{"compound": "LaAg2Al2", "space_group": "P4/nmm", "method": "DFT-r2SCAN", "conventional cell volume (Z = 2) [Å³]": 213.5}
{"compound": "silicon ditelluride", "space_group": "No. 122", "method": "PET-MAD-S 1.6 (machine-learned potential)", "conventional cell volume (Z = 4) [Å³]": 407.6}
{"compound": "ordered Sn₀.₁₂₅Ge₀.₂₅Si₀.₆₂₅", "space_group": "No. 25", "method": "DFT-r2SCAN", "conventional cell volume (8 atoms) [Å³]": 179.1}
{"compound": "orthorhombic perovskite barium titanate", "method": "MACE-MPA-0 (machine-learned potential)", "conventional cell volume [Å³]": 134.9, "number of formula units Z": 2}
{"compound": "Ga₄Al₃PAs₆", "space_group": "No. 160", "method": "DFT-PBEsol", "conventional cell volume (hexagonal axes, 42 atoms) [Å³]": 941.4}
{"compound": "La₂NiO₄", "space_group": "No. 129", "method": "r2SCAN+U", "conventional cell volume (Z = 2) [Å³]": 198.7}
{"compound": "BaSrBi₂O₂Se₃", "space_group": "No. 8", "method": "DFT (LDA)", "conventional cell volume (Z = 2) [Å³]": 441.4, "volume per atom [Å³]": 24.52}
{"compound": "TlAuI6", "space_group": "C2/m", "method": "DFT-HSE06", "conventional cell volume [Å³]": 763.2, "number of formula units Z": 2}
{"compound": "Ru₂Pt", "space_group": "No. 164", "method": "SevenNet-l3i5 (machine-learned potential)", "conventional cell volume [Å³]": 87.81, "number of atoms in the cell": 6, "volume per atom [Å³]": 14.63}
{"compound": "ordered Hf₀.₂₅Ti₀.₇₅O₂", "space_group": "No. 12", "method": "PET-OMat-S+D3(BJ) (machine-learned potential)", "conventional cell volume [Å³]": 263.9, "number of atoms in the cell": 24}
{"compound": "Sr2LiAuP2", "space_group": "Pmm2", "method": "DFT-PBEsol", "conventional cell volume [Å³]": 266.1, "number of atoms in the cell": 12}
{"compound": "FePt3Ni2", "space_group": "P2/m", "method": "EAM (force field)", "conventional cell volume [Å³]": 152.1, "number of formula units Z": 2}
{"compound": "goslarite (ZnSO₄·7H₂O)", "method": "B3LYP", "conventional cell volume [Å³]": 1009, "number of atoms in the cell": 108}
{"compound": "NbRu2Zn", "space_group": "Fm-3m", "method": "PET-OMat-S (machine-learned potential)", "conventional cell volume [Å³]": 238.3, "number of formula units Z": 4}
{"compound": "HfTi₂Te₆", "space_group": "No. 162", "method": "rVV10", "conventional cell volume (Z = 1) [Å³]": 262.4}
{"compound": "HfSiGe₂O₈", "space_group": "No. 2", "method": "MACE-MPA-0 (machine-learned potential)", "conventional cell volume [Å³]": 118.9, "number of formula units Z": 1, "volume per atom [Å³]": 9.911}
{"compound": "Sn₅SSe₃Te", "space_group": "No. 107", "method": "DFT-HSE06", "conventional cell volume [Å³]": 561.2, "number of formula units Z": 2}
{"compound": "Zr₃TaN₄", "space_group": "No. 25", "method": "r2SCAN+SOC", "conventional cell volume [Å³]": 93.02, "number of atoms in the cell": 8}
{"compound": "yttrium phosphate", "space_group": "No. 141", "method": "SevenNet-0 (machine-learned potential)", "conventional cell volume (24 atoms) [Å³]": 252.8}
{"compound": "Y₇As₃Se₆", "space_group": "No. 12", "method": "r2SCAN+rVV10", "conventional cell volume (Z = 2) [Å³]": 869.8}
{"compound": "Ca₃Ag₂", "space_group": "No. 164", "method": "DFT-r2SCAN", "conventional cell volume (5 atoms) [Å³]": 148.9, "volume per atom [Å³]": 29.79}
{"compound": "Ge3Si", "space_group": "Cm", "method": "GFN1-xTB (tight binding)", "conventional cell volume [Å³]": 379.5, "number of atoms in the cell": 16, "volume per atom [Å³]": 23.72}
{"compound": "SnZrSi₂O₇", "space_group": "No. 5", "method": "DFT-r2SCAN", "conventional cell volume [Å³]": 281.2, "number of atoms in the cell": 22, "volume per atom [Å³]": 12.78}
{"compound": "CaNb2O6", "space_group": "C2/m", "method": "BEEF-vdW", "conventional cell volume (Z = 2) [Å³]": 257.8, "volume per atom [Å³]": 14.32}
{"compound": "PrRe₄Si₂", "space_group": "No. 65", "method": "DFT-r2SCAN", "conventional cell volume (14 atoms) [Å³]": 240.8}
{"compound": "ordered HfSe₁.₂₅S₀.₇₅", "space_group": "No. 6", "method": "r2SCAN+D3(BJ)", "conventional cell volume [Å³]": 294.0, "number of atoms in the cell": 12}
{"compound": "cesium silver indium chloride double perovskite", "space_group": "No. 225", "method": "DFT-PBEsol", "conventional cell volume [Å³]": 1119, "number of formula units Z": 4}
{"compound": "MgPb4SnSe6", "space_group": "P2/m", "method": "DFT (LDA)", "conventional cell volume [Å³]": 318.8, "number of formula units Z": 1}
{"compound": "Mg₂LaAs₂", "space_group": "No. 164", "method": "DFT-r2SCAN", "conventional cell volume [Å³]": 120.6, "number of atoms in the cell": 5}
{"compound": "Ag₅Au₄", "space_group": "No. 139", "method": "DFT-r2SCAN", "conventional cell volume [Å³]": 312.7, "number of formula units Z": 2, "volume per atom [Å³]": 17.37}
{"compound": "Sr₂Ni₂InSn₅", "space_group": "No. 38", "method": "HSEsol", "conventional cell volume [Å³]": 471.4, "number of atoms in the cell": 20}
{"compound": "Ta₄Ti₂N₃", "space_group": "No. 12", "method": "MACE-MPA-0 (machine-learned potential)", "conventional cell volume [Å³]": 236.3, "number of atoms in the cell": 18, "volume per atom [Å³]": 13.13}